| Formula | Symmetry | Case | Theory | Remark | Result |
|---|---|---|---|---|---|
| quartz (SiO2) | P3_221 | C_{Si}-C_{Si} | r2SCAN | C_Si–C_Si(0) may not be converged | binding energy (positive if they attract) (C_Si(0) + C_Si(0) → C_Si–C_Si(0)) -0.53 eV |
| beta-Ga2O3 | - | F_{O}-Be_{Ga} | HSE06 | - | binding energy (positive if they attract) (Fermi level at the host's own trapped hole's level) 0.08 eV; binding energy (positive if they attract) (Fermi level at mid-gap) 1.13 eV; binding energy (positive if they attract) (Fermi level at the conduction band's bottom) 1.13 eV; binding energy (positive if they attract) (between neutral defects) 4.12 eV |
| 2H-WS2 | P6_3/mmc | O_{S}-Nb_{W} | r2SCAN | - | binding energy (positive if they attract) (Nb_W(-1) + O_S(0) → Nb_W–O_S(-1)) 0.18 eV |
| zinc-blende AlAs | - | H_{i}-Be_{Al} | HSE06 | - | binding energy (positive if they attract) (Fermi level at the valence band's top) 0.95 eV; binding energy (positive if they attract) (Fermi level at mid-gap) 0.94 eV; binding energy (positive if they attract) (between neutral defects) 2.55 eV |
| HfSiO4 | I41/amd | F on O's site next to P on Si's site | PBE0 | the host may rearrange around F_O(-1) | binding energy (positive if they attract) (F_O(-1) + P_Si(+1) → F_O–P_Si(0)) 2.08 eV |
| zinc-blende GaAs | - | V_{As}-Mg_{Ga} | HSE06 | v_As can rearrange into a lower defect | binding energy (positive if they attract) (Mg_Ga(-1) + v_As(+3) → Mg_Ga–v_As(+2)) 1.11 eV; binding energy (positive if they attract) (Mg_Ga(-1) + v_As(+1) → Mg_Ga–v_As(0)) 0.91 eV; binding energy (positive if they attract) (Mg_Ga(-1) + v_As(0) → Mg_Ga–v_As(-1)) 0.82 eV; binding energy (positive if they attract) (Mg_Ga(-1) + v_As(-1) → Mg_Ga–v_As(-2)) 0.36 eV |
| wurtzite AlN | P63mc | Ga on Al's site next to Ge on Al's site | PBE0 | - | binding energy (positive if they attract) (Ga_Al(0) + Ge_Al(+1) → Ga_Al–Ge_Al(+1)) 0.02 eV; binding energy (positive if they attract) (Ga_Al(0) + Ge_Al(-1) → Ga_Al–Ge_Al(-1)) 0.02 eV |
| zinc-blende SiGe | - | As_{Si}-As_{Si}, an ordered alloy | HSE06 | As_Si–As_Si can rearrange into a lower defect | binding energy (positive if they attract) (As_Si(+1) + As_Si(+1) + e⁻ → As_Si–As_Si(+1)) -0.09 eV |
| theta-Al2O3 | - | H_{i}-Si_{Al} | r2SCAN | - | binding energy (positive if they attract) (Si_Al(+1) + H_i(+1) → Si_Al–H_i(+2)) -0.44 eV; binding energy (positive if they attract) (Si_Al(+1) + H_i(-1) → Si_Al–H_i(0)) 1.06 eV |
| CaF2 | Fm-3m | Y on Ca's site next to interstitial H | PBE0 | - | binding energy (positive if they attract) (Y_Ca(+1) + H_i(-1) → Y_Ca–H_i(0)) 0.71 eV |
| cubic GaP | - | H_{i}-S_{P} | r2SCAN | - | binding energy (positive if they attract) (S_P(+1) + H_i(+1) → S_P–H_i(+2)) -0.45 eV; binding energy (positive if they attract) (S_P(+1) + H_i(-1) → S_P–H_i(0)) 0.88 eV |
| zinc-blende InP | F-43m | P_{In}-Mg_{In} | r2SCAN | - | binding energy (positive if they attract) (Mg_In(-1) + P_In(+2) → Mg_In–P_In(+1)) 0.58 eV; binding energy (positive if they attract) (Mg_In(-1) + P_In(+1) → Mg_In–P_In(0)) 0.36 eV; binding energy (positive if they attract) (Mg_In(-1) + P_In(0) → Mg_In–P_In(-1)) 0.14 eV |
| ferroelectric orthorhombic HfO2 | - | Zr_{Hf}-La_{Hf} | PBE0 | the host may rearrange around La_Hf–Zr_Hf(+1); the host may rearrange around La_Hf(+1) | binding energy (positive if they attract) (La_Hf(+1) + Zr_Hf(0) → La_Hf–Zr_Hf(+1)) -0.01 eV |
| ZrSiO4 | I41/amd | N on O's site next to P on Si's site | r2SCAN | - | binding energy (positive if they attract) (N_O(+1) + P_Si(+1) → N_O–P_Si(+2)) -0.32 eV; binding energy (positive if they attract) (N_O(0) + P_Si(+1) → N_O–P_Si(+1)) 0.25 eV; binding energy (positive if they attract) (N_O(-1) + P_Si(+1) → N_O–P_Si(0)) 1.02 eV; binding energy (positive if they attract) (N_O(-1) + P_Si(-1) → N_O–P_Si(-2)) 0.20 eV |
| zinc-blende CdTe | - | Na_{Cd}-Ag_{Cd} | HSE06 | - | binding energy (positive if they attract) (Ag_Cd(0) + Na_Cd(-1) + h⁺ → Ag_Cd–Na_Cd(0)) 0.77 eV; binding energy (positive if they attract) (Ag_Cd(-1) + Na_Cd(-1) → Ag_Cd–Na_Cd(-2)) -0.32 eV |
| hexagonal La2O3 | P-3m1 | Hf on La's site next to Y on La's site | PBE0 | - | binding energy (positive if they attract) (Hf_La(+1) + Y_La(0) → Hf_La–Y_La(+1)) 0.17 eV |
| wurtzite ZnO | P63mc | Cu on Zn's site next to Li on Zn's site | HSE06 | a level of Li_Zn(0) may be missing; Li_Zn probably holds its hole too weakly here | binding energy (positive if they attract) (Fermi level at the valence band's top) 0.44 eV; binding energy (positive if they attract) (between neutral defects) 0.64 eV |
| anatase TiO2 | I41/amd | Nb on Ti's site next to a vacancy of Ti | HSE06 | the host may rearrange around Nb_Ti–v_Ti(0); the host may rearrange around v_Ti(0) | binding energy (positive if they attract) (between neutral defects) 1.96 eV |
| beta-Si3N4 | - | Hf_{Si}-B_{Si} | HSE06 | some electrons of B_Si–Hf_Si(-3) may be the host's own; some electrons of Hf_Si(-2) may be the host's own | binding energy (positive if they attract) (Fermi level at the conduction band's bottom) -0.45 eV |
| rock-salt MgO | - | N_{O}-Ga_{Mg} | PBE0 | - | binding energy (positive if they attract) (Ga_Mg(+1) + N_O(+1) → Ga_Mg–N_O(+2)) -0.37 eV; binding energy (positive if they attract) (Ga_Mg(+1) + N_O(0) → Ga_Mg–N_O(+1)) 0.32 eV; binding energy (positive if they attract) (Ga_Mg(+1) + N_O(-1) → Ga_Mg–N_O(0)) 1.19 eV; binding energy (positive if they attract) (Ga_Mg(-1) + N_O(-1) → Ga_Mg–N_O(-2)) -0.12 eV |
| 2H-MoS2 | P6_3/mmc | P_{S}-Nb_{Mo} | HSE06 | - | binding energy (positive if they attract) (Fermi level at mid-gap) -0.74 eV; binding energy (positive if they attract) (Fermi level at the conduction band's bottom) -0.74 eV |
| monoclinic ZrO2 | P2_1/c | F_{i}-F_{O} | HSE06 | F_O–F_i can rearrange into a lower defect; F_i can rearrange into a lower defect | binding energy (positive if they attract) (Fermi level at mid-gap) 0.66 eV; binding energy (positive if they attract) (Fermi level at the conduction band's bottom) 0.61 eV |
| wurtzite GaN | - | Mg_{Ga}-C_{Ga} | r2SCAN | - | binding energy (positive if they attract) (C_Ga(+2) + Mg_Ga(-1) → C_Ga–Mg_Ga(+1)) 1.40 eV; binding energy (positive if they attract) (C_Ga(+1) + Mg_Ga(-1) → C_Ga–Mg_Ga(0)) 0.71 eV |
| rutile SnO2 | - | Sb_{Sn}-F_{O} | HSE06 | - | binding energy (positive if they attract) (F_O(+1) + Sb_Sn(+1) → F_O–Sb_Sn(+2)) -0.62 eV |
| HfZrO4 | Pc | V_{Hf}-W_{Hf}, an ordered alloy | PBE0 | W_Hf–v_Hf(-5) may not be converged; W_Hf–v_Hf can rearrange into a lower defect; v_Hf can rearrange into a lower defect; a level of W_Hf–v_Hf may be missing | binding energy (positive if they attract) (W_Hf(-1) + v_Hf(-4) → W_Hf–v_Hf(-5)) -0.35 eV |
| rhombohedral LaAlO3 | - | H_{i}-V_{Al} | PBE0 | the host may rearrange around v_Al–H_i(+1); a level of v_Al–H_i may be missing | binding energy (positive if they attract) (v_Al(0) + H_i(+1) → v_Al–H_i(+1)) 1.86 eV |
| C | Fd-3m | V_{C}-As_{C} | HSE06 | - | binding energy (positive if they attract) (As_C(+1) + v_C(0) → As_C–v_C(+1)) 5.48 eV; binding energy (positive if they attract) (As_C(+1) + v_C(-1) → As_C–v_C(0)) 7.15 eV; binding energy (positive if they attract) (As_C(+1) + v_C(-2) → As_C–v_C(-1)) 10.60 eV |
| Ge-I | - | V_{Ge}-Ga_{Ge} | HSE06 | - | binding energy (positive if they attract) (Fermi level at the valence band's top) 0.71 eV; binding energy (positive if they attract) (Fermi level at mid-gap) 0.33 eV; binding energy (positive if they attract) (Fermi level at the conduction band's bottom) -0.08 eV; binding energy (positive if they attract) (between neutral defects) 0.71 eV |
| c-Si | - | Zn_{Si}-Zn_{Si} | HSE06 | - | binding energy (positive if they attract) (Zn_Si(0) + Zn_Si(+1) → Zn_Si–Zn_Si(+1)) 1.66 eV; binding energy (positive if they attract) (Zn_Si(0) + Zn_Si(0) → Zn_Si–Zn_Si(0)) 1.65 eV; binding energy (positive if they attract) (Zn_Si(-1) + Zn_Si(0) → Zn_Si–Zn_Si(-1)) 1.68 eV; binding energy (positive if they attract) (Zn_Si(-1) + Zn_Si(-1) → Zn_Si–Zn_Si(-2)) 1.41 eV |
| InGaZnO4 | P2/m | H_{i}-Zn_{Ga}, an ordered alloy | PBE0 | - | binding energy (positive if they attract) (Zn_Ga(0) + H_i(+1) → Zn_Ga–H_i(+1)) 0.12 eV; binding energy (positive if they attract) (Zn_Ga(-1) + H_i(+1) → Zn_Ga–H_i(0)) 0.62 eV |
| 4H-SiC | P6_3mc | H_{i}-Sc_{Si} | r2SCAN | - | binding energy (positive if they attract) (Sc_Si(-1) + H_i(+1) → Sc_Si–H_i(0)) 1.79 eV; binding energy (positive if they attract) (Sc_Si(-1) + H_i(-1) → Sc_Si–H_i(-2)) 0.14 eV |
| hexagonal BN | - | H_{i}-N_{B} | PBE0 | - | binding energy (positive if they attract) (N_B(0) + H_i(+1) → N_B–H_i(+1)) 1.40 eV; binding energy (positive if they attract) (N_B(0) + H_i(0) → N_B–H_i(0)) 2.54 eV |